With r2SCAN+rVV10 with HSE06 band edges, we obtain for the hydrogen interstitial in Rb$_2$TbScTe$_4$ (P2/m) (remark: further charges may be stable; 4f levels left out) a (1+/1-) CTL above the VBM of 0.77 eV and a (1+/1-) CTL below the CBM of 0.95 eV. Calculations on the titanium self-interstitial in Li$_2$Ti$_6$O$_{13}$ (C2/m) with r2SCAN with HSE06 band edges (remark: further charges may be stable) yield a (3+/2+) CTL above the VBM of 3.51 eV and a (3+/2+) CTL below the CBM of 1.12 eV. With HSE, we obtain for Cd on In's site in CdIn4P4Se (R3m) (site 3a at 0 0 0.59) an acceptor ionization energy (0/1-) of 0.06 eV and a (0/1-) CTL below the CBM of 1.19 eV. Calculations on S on O's site in Gd2S3-type Y2O3 (Pnma) (site 4c at 0.03 0.25 0.39) with HSE (remark: further charges may be stable) yield a (4+/2+) CTL above the VBM of 1.19 eV, a (4+/2+) CTL below the CBM of 3.09 eV, a (2+/0) CTL above the VBM of 1.39 eV and a (2+/0) CTL below the CBM of 2.89 eV. With HSE, we obtain for Ba on Ag's site in Ba4AgAuO6 (Cmcm) a (1+/1-) CTL above the VBM of 2.09 eV and a (1+/1-) CTL below the CBM of 0.97 eV. With HSE, we obtain for nitrogen at the selenium position in Cu$_3$Ga$_3$Te$_4$Se$_2$ (C2) (on the 4c site with fractional coordinates (0.16, 0.75, 0.66)) an acceptor ionization energy (0/1-) of 0.03 eV and a (0/1-) CTL below the CBM of 1.28 eV. With r2SCAN with HSE06 band edges, we obtain for a germanium vacancy in Mg$_2$GeSiN$_4$ (Pmn2$_1$) a (1-/2-) CTL above the VBM of 2.39 eV, a (1-/2-) CTL below the CBM of 1.58 eV, a (3-/4-) CTL above the VBM of 3.54 eV and a (3-/4-) CTL below the CBM of 0.43 eV. With HSE, we obtain for holmium at the cadmium position in chalcopyrite CdSnAs$_2$ (remark: 4f levels left out) a (1+/0) CTL above the VBM of 0.28 eV and a donor ionization energy (1+/0) of 0.00 eV. Calculations on an oxygen vacancy in Cs$_3$IO$_5$ (Cmcm) (8g site at (0.19, 0.75, 0.25)) with r2SCAN with HSE06 band edges (remark: further charges may be stable) yield a (2+/1+) CTL above the VBM of 0.45 eV, a (2+/1+) CTL below the CBM of 3.52 eV, a (1+/0) CTL above the VBM of 1.54 eV and a donor ionization energy (1+/0) of 2.44 eV. With r2SCAN with HSE06 band edges, we obtain for an oxygen vacancy in NaY(PO$_4$)F (C2/m) (4i site at (0.24, 0, 0.99)) a (2+/0) CTL above the VBM of 3.21 eV, a (2+/0) CTL below the CBM of 4.31 eV, a (0/2-) CTL above the VBM of 6.74 eV and a (0/2-) CTL below the CBM of 0.78 eV. With r²SCAN, we obtain for the hydrogen interstitial paired with nitrogen at the oxygen position in θ-Al$_2$O$_3$ (C2/m) a (2+/0) CTL above the VBM of -0.16 eV and a (0/2-) CTL above the VBM of 4.95 eV. Calculations on the germanium self-interstitial in pseudowollastonite-type BaGeO$_3$ with HSE (remark: further charges may be stable) yield a (4+/2+) CTL above the VBM of 1.45 eV, a (4+/2+) CTL below the CBM of 3.97 eV, a (2+/1+) CTL above the VBM of 3.98 eV, a (2+/1+) CTL below the CBM of 1.44 eV, a (1+/0) CTL above the VBM of 4.07 eV and a donor ionization energy (1+/0) of 1.35 eV.